Computed values

Calculations on InAs (Cmc2₁) with r2SCAN meta-GGA yield a volume of the unit cell of 228.0 Å³, a number of atoms in the cell of 8 and a volume per atom of 28.50 Å³. With HSE06+D3, we obtain for HfSnS4 (C2/c) a cell volume V (24 atoms) of 559.5 Å³. Calculations on InBPBi (Pmm2) with DFT (PBE) yield a unit cell volume (4 atoms) of 93.65 Å³. Calculations on FeBN₂ (P-6m2) with DFT-LDA yield a volume of the unit cell of 40.32 Å³, a number of formula units Z of 1 and a volume per atom of 10.08 Å³.